tetragonal SrAl₂TiO₆ [I4̄2m, no. 121]
functional: PBEsol
conventional cell volume: 198.2 Å³
number of formula units Z: 2